Calculated properties

Calculations on WPt (space group No. 51) with rev-vdW-DF2 (remark: doubtful: it includes the strain energy of another functional's geometry) yield a heat of formation of -0.25 eV/atom.
With PBEsol, we obtain for the (110) LiBa$_2$RuO$_6$ surface (space group No. 225) (8.5 Å film) (remark: doubtful) an E$_{surf}$ of 0.68 J m⁻².
Calculations on SrCaHg$_2$Sn$_2$ (space group No. 156) with PBEsol yield a lowest ω$_{opt}$(Γ) (< 0 if imaginary) of 55.30 cm-1.
Calculations on selenium disulphide (space group No. 5) with r2SCAN+rVV10 and r2SCAN yield a dimensionless Fröhlich coupling strength for electrons of 0.172, a polaron binding energy E$_{pol}$ (electron) of 3.8 meV, an effective mass of the electron polaron of 0.95 m_e, a Fröhlich coupling constant α for holes of 0.160, a polaron binding energy for holes of 3.6 meV and a m* (hole polaron) of 0.64 m_e.
With r²SCAN, we obtain for Ta$_3$Mo (space group No. 11) a principal EFG component V$_{zz}$ at the Mo site of -0.85 ×10²¹ V/m², a (V$_{xx}$ − V$_{yy}$)/V$_{zz}$ at the Mo site of 0.50, a Mo NQCC (absolute value) of 0.450 MHz and a highest pure quadrupole resonance frequency of molybdenum of 0.129 MHz.
Calculations on a Rh(111)/α-cristobalite-type SiO$_2$(101) stack with r2SCAN+rVV10 yield an equilibrium interfacial distance d$_0$ of 2.26 Å.
With r²SCAN, we obtain for the (100) Co$_5$B$_{16}$ surface (space group No. 51) (terminated by B over Co) a vacuum work function of 4.72 eV.
With r2SCAN+rVV10, we obtain for Bi$_3$SeBr$_7$ (space group No. 156) a principal EFG component V$_{zz}$ at the Bi site of -27.4 ×10²¹ V/m², a (V$_{xx}$ − V$_{yy}$)/V$_{zz}$ at the Bi site of 0.05, a Bi NQCC (absolute value) of 280 MHz, a highest pure quadrupole resonance frequency of bismuth of 46.6 MHz, a principal EFG component V$_{zz}$ at the Se site of 0.126 ×10²¹ V/m² and a (V$_{xx}$ − V$_{yy}$)/V$_{zz}$ at the Se site of 0.00.
Calculations on silver plumbite (space group No. 15) (+2.4% biaxial strain in the (010) plane, other dimensions held) with r²SCAN yield a strain energy of 8.728 meV/atom and an average in-plane normal stress (+ tensile, − compressive) of 3.125 GPa.
Calculations on Mo(111)/Ca(111) with r2SCAN+rVV10 yield a separation work of 2.27 J m⁻², a d$_{min}$ (film–substrate) of 2.85 Å and a contact potential difference (CPD) of 0.867 eV.
With PBEsol, we obtain for ordered Zr$_{0.25}$Ti$_{0.75}$C (space group No. 221) a theoretical density of 5.499 g cm⁻³, a mean nearest-neighbour (NN) spacing of 2.202 Å, a cell length a of 4.404 Å and an avg. NN distance at the Ti site (6 neighbors) of 2.202 Å.
With r2SCAN with spin–orbit coupling, we obtain for electron carriers in Cu$_3$TaSe$_2$S$_2$ (space group No. 35) a Seebeck coefficient α for a doping density of 1e+18/cm³ at 600 K of -710 μV/K, a Seebeck coefficient α for a doping density of 1e+19/cm³ at 600 K of -512 μV/K, a Seebeck coefficient α for a doping density of 1e+20/cm³ at 600 K of -315 μV/K and a Seebeck coefficient α for a doping density of 1e+21/cm³ at 600 K of -126 μV/K.
Calculations on HfZr$_2$C$_3$ (space group No. 164) with r2SCAN+rVV10 yield a theoretical density of 8.58 g cm⁻³, an energy relative to competing phases of 3 meV/atom, a cohesive energy (E$_{coh}$) of 8.02 eV/atom and a total DOS at the Fermi energy of 0.13 per eV per atom.
With r²SCAN, we obtain for CdPtF$_6$ (space group No. 148) (at 300 K) an intragranular κ$_{lat}$ along the a axis (grain size 100 nm) of 2.0 W m-1 K-1, a lattice thermal conductivity κ$_L$ of an individual 100 nm crystallite along the b axis of 2.0 W m-1 K-1 and a single-grain lattice thermal conductivity κ$_l$ (c axis, 100 nm grain) of 2.9 W m-1 K-1.
Calculations on a dilute Mg impurity in CaBe2Ge2-type SrPd$_2$Sb$_2$ with r²SCAN (remark: it replaces Sb; with a chemical potential of -0.63 eV for the replaced atom) yield a solution energy referenced to the solute's elemental chemical potential of -0.96 eV.
With PET-OMat-S (machine-learned potential), we obtain for the (001) surface of Hf2TiNi2 (space group Immm) (8.4 Å film) an E$_{surf}$ of 1.64 J m⁻².